DFT results

r2SCAN+rVV10 predicts that Y2Fe2Ga in P2/m has a unit-cell volume of 95.09 Å³ and a number of formula units Z of 1.
EAM (force field) gives Au in Fm-3m a unit-cell volume of 71.63 Å³ and a number of atoms in the cell of 4.